1. cubic vanadium (110)/monoclinic alumina (100): r2SCAN+rVV10 (remark: this method failed a lab check: work of separation) work of separation per unit area 1.02 J/m^2
2. lanthanum aluminate (10−14)/lead (001) interface: r2SCAN+rVV10 (remark: this method failed a lab check: a work of adhesion's change between two substrates) interface separation energy 0.48 J/m^2, work of adhesion (capped at twice the metal surface energy) 0.48 J/m^2, Young contact angle θ_Y 88 deg
3. cubic MgPd (110)/cubic silver molybdate (110): r2SCAN+rVV10 (remark: this method failed a lab check: work of separation) work of separation per unit area 2.08 J/m^2
4. Ir(111) on Na2O(111) (antifluorite structure): r2SCAN+rVV10 (remark: this method failed a lab check: a work of adhesion's change between two substrates) interface separation energy 0.76 J/m^2, work of adhesion (capped at twice the metal surface energy) 0.76 J/m^2, Young contact angle θ_Y 138 deg
5. hexagonal molybdenum diselenide (0001)/tetragonal CdZnTe2 (100) [zincblende (110)]: r2SCAN+rVV10 work of separation per unit area 0.22 J/m^2, shortest interatomic distance across the interface 3.51 Å, interface dipole potential 0.02 eV
6. lead tungstate (001)/indium (101) interface: r2SCAN+rVV10 (remark: this method failed a lab check: a work of adhesion's change between two substrates) interface separation energy 0.410 J/m^2, work of adhesion (capped at twice the metal surface energy) 0.405 J/m^2, Young contact angle θ_Y 102 deg
7. cubic copper (100)/tetragonal InGaP2 (001) [zincblende (100)]: r2SCAN+rVV10 (remark: this method failed a lab check: work of separation) work of separation per unit area 1.80 J/m^2
8. orthorhombic YGe3 (001)/tetragonal BaNb4O6 (001): r2SCAN+rVV10 work of separation per unit area 1.41 J/m^2, shortest interatomic distance across the interface 2.34 Å, Φ(YGe3) − Φ(BaNb4O6) 0.957 eV